* CrZrTaO6 (P42nm), at 600 K: r2SCAN+U cubic force at classical thermal amplitudes (% of harmonic) 20, percent of heat-carrying phonon scattering due to four-phonon processes 12, coherences' conductivity κC as a percentage of total lattice thermal conductivity 17
* SrAl₂Te₄ (I422), temperature: 300 K: r2SCAN+rVV10 cubic force at classical thermal amplitudes (% of harmonic) 19, percent of heat-carrying phonon scattering due to four-phonon processes 13, coherences' conductivity κC as a percentage of total lattice thermal conductivity 4
* Ge3TeSe2 (P3m1), at 600 K: r2SCAN+rVV10 cubic force at classical thermal amplitudes (% of harmonic) 29, percent of heat-carrying phonon scattering due to four-phonon processes 18, coherences' conductivity κC as a percentage of total lattice thermal conductivity 24
* LaNiB₃O₇ (Cmme), temperature: 600 K: r2SCAN+U cubic force at classical thermal amplitudes (% of harmonic) 15, percent of heat-carrying phonon scattering due to four-phonon processes 10, coherences' conductivity κC as a percentage of total lattice thermal conductivity 16
* Ca4As2Se (Fd-3m), at 300 K: r2SCAN+rVV10 cubic force at classical thermal amplitudes (% of harmonic) 20, percent of heat-carrying phonon scattering due to four-phonon processes 5, coherences' conductivity κC as a percentage of total lattice thermal conductivity 5
* ordered In₀.₅Ga₁.₅O₃ (Cm), temperature: 600 K: DFT-r2SCAN cubic force at classical thermal amplitudes (% of harmonic) 21, percent of heat-carrying phonon scattering due to four-phonon processes 21, coherences' conductivity κC as a percentage of total lattice thermal conductivity 29
* CuIrSiS₄ (Imma), temperature: 300 K: DFT-r2SCAN cubic force at classical thermal amplitudes (% of harmonic) 14, percent of heat-carrying phonon scattering due to four-phonon processes 6, coherences' conductivity κC as a percentage of total lattice thermal conductivity 1
* Ga₂SnTe (I-42d), temperature: 300 K: r2SCAN+rVV10 cubic force at classical thermal amplitudes (% of harmonic) 19, percent of heat-carrying phonon scattering due to four-phonon processes 13, coherences' conductivity κC as a percentage of total lattice thermal conductivity 2
* Ba2CaUO6 (P21/c), at 300 K: DFT-r2SCAN cubic force at classical thermal amplitudes (% of harmonic) 14, percent of heat-carrying phonon scattering due to four-phonon processes 22, coherences' conductivity κC as a percentage of total lattice thermal conductivity 24
* M'-LuTaO4 (P2/c), at 300 K: DFT-r2SCAN cubic force at classical thermal amplitudes (% of harmonic) 14, percent of heat-carrying phonon scattering due to four-phonon processes 8, coherences' conductivity κC as a percentage of total lattice thermal conductivity 7
* CuPtTeO₆ (C2/c), temperature: 600 K: DFT-r2SCAN cubic force at classical thermal amplitudes (% of harmonic) 19, percent of heat-carrying phonon scattering due to four-phonon processes 17, coherences' conductivity κC as a percentage of total lattice thermal conductivity 9
* InAlN2 (Pna21), at 600 K: DFT-r2SCAN cubic force at classical thermal amplitudes (% of harmonic) 20, percent of heat-carrying phonon scattering due to four-phonon processes 6, coherences' conductivity κC as a percentage of total lattice thermal conductivity 1
* RbY₂CuS₄ (Cmcm), temperature: 300 K: DFT-r2SCAN cubic force at classical thermal amplitudes (% of harmonic) 20, percent of heat-carrying phonon scattering due to four-phonon processes 12, coherences' conductivity κC as a percentage of total lattice thermal conductivity 5
* Zn₂Mo₃O₈ (P6₃mc), temperature: 600 K: r2SCAN+U cubic force at classical thermal amplitudes (% of harmonic) 18, percent of heat-carrying phonon scattering due to four-phonon processes 8, coherences' conductivity κC as a percentage of total lattice thermal conductivity 11
* Sc2OSe2 (C2/m), at 600 K: DFT-r2SCAN cubic force at classical thermal amplitudes (% of harmonic) 24, percent of heat-carrying phonon scattering due to four-phonon processes 14, coherences' conductivity κC as a percentage of total lattice thermal conductivity 9
* SrRuO₃ (P2₁/m), temperature: 600 K: DFT-r2SCAN cubic force at classical thermal amplitudes (% of harmonic) 22, percent of heat-carrying phonon scattering due to four-phonon processes 22, coherences' conductivity κC as a percentage of total lattice thermal conductivity 8
* NaNd3GeS7 (P63), at 600 K: DFT-r2SCAN cubic force at classical thermal amplitudes (% of harmonic) 24, percent of heat-carrying phonon scattering due to four-phonon processes 8, coherences' conductivity κC as a percentage of total lattice thermal conductivity 23
* Mn(SeO₃)₂ (P2₁/c), temperature: 300 K: r2SCAN+U cubic force at classical thermal amplitudes (% of harmonic) 14, percent of heat-carrying phonon scattering due to four-phonon processes 6, coherences' conductivity κC as a percentage of total lattice thermal conductivity 2
* Zn2InPN4 (Pmn21), at 600 K: DFT-r2SCAN cubic force at classical thermal amplitudes (% of harmonic) 20, percent of heat-carrying phonon scattering due to four-phonon processes 8, coherences' conductivity κC as a percentage of total lattice thermal conductivity 2
* Cu₂HgSnSeS₃ (Cm), temperature: 300 K: DFT-r2SCAN cubic force at classical thermal amplitudes (% of harmonic) 24, percent of heat-carrying phonon scattering due to four-phonon processes 27, coherences' conductivity κC as a percentage of total lattice thermal conductivity 5
* ZnGa2Se4 (P-42m), at 300 K: DFT-r2SCAN cubic force at classical thermal amplitudes (% of harmonic) 18, percent of heat-carrying phonon scattering due to four-phonon processes 9, coherences' conductivity κC as a percentage of total lattice thermal conductivity 1
* BiPdSbO₆ (P-31c), temperature: 600 K: DFT-r2SCAN cubic force at classical thermal amplitudes (% of harmonic) 19, percent of heat-carrying phonon scattering due to four-phonon processes 12, coherences' conductivity κC as a percentage of total lattice thermal conductivity 14
* monoclinic Gd₂W₃O₁₂, temperature: 300 K: DFT-r2SCAN cubic force at classical thermal amplitudes (% of harmonic) 14, percent of heat-carrying phonon scattering due to four-phonon processes 6, coherences' conductivity κC as a percentage of total lattice thermal conductivity 21
* NbSe3 (P21/m), at 300 K: r2SCAN+rVV10 cubic force at classical thermal amplitudes (% of harmonic) 15, percent of heat-carrying phonon scattering due to four-phonon processes 4, coherences' conductivity κC as a percentage of total lattice thermal conductivity 4